First-principles data

Within r2SCAN+U+rVV10, PbMgMn₂Cl₈ in P2/m is found to have an electron effective mass of 6.10 m_e.

Ga₂Al₅IrO₁₂ in P1̄ was studied in DFT-HSE06, where its HSE06 Fermi surface complexity factor for electrons equals 1, its HSE06 conduction-band effective mass in the light-mass direction equals 0.37 m_e, its m_e* (HSE06, heaviest direction) equals 0.41 m_e, its minimum vertical separation between the two lowest conduction bands near the CBM (HSE06) equals 0.49 eV, its assured Fermi surface complexity factor for electrons from HSE06 equals 1 and its assured m*_DOS,e (HSE06) equals 0.38 m_e.

TaNb₂Te₂Se₄ in P3m1 was studied in r2SCAN+rVV10, where its g(E_F) equals 0.43 per eV per atom.

A S_O center in α-silver aluminate (1-in-26 replacement) was studied in DFT-r2SCAN, where its unit cell dimension a equals 2.900 Å, its unit-cell edge length c equals 18.60 Å, its average of the 4 shortest interatomic distances from the doping site equals 2.259 Å and its relative change in volume per atom equals 2.552 %.